Computed values

Within r2SCAN, monoclinic Ag₂O₈Pt₃ in C2/m is found to have a DOS at EF of 0.22 per eV per atom.
Sc6CS5 in C2/m was studied in r2SCAN, where its DOS at EF equals 0.41 per eV per atom.
Within r2SCAN, tetragonal Ca₃Ga₄Sc in P4/mmm is found to have a DOS at EF of 0.47 per eV per atom.
Within r2SCAN, monoclinic Li₂MnSe₄V in P2/m is found to have a DOS at EF of 0.33 per eV per atom.
monoclinic Ta₂V₃W₆ in C2/m was studied in r2SCAN, where its DOS at EF equals 0.64 per eV per atom.
trigonal In₂MgRh₃ in P3̄m1 was studied in r2SCAN, where its DOS at EF equals 0.24 per eV per atom.
Hf3C2P in P63/mmc was studied in r2SCAN, where its DOS at EF equals 0.22 per eV per atom.
Within r2SCAN+rVV10, tetragonal CuGeMg₂Se₄ in I4̄2m is found to have a DOS at EF of 0.41 per eV per atom.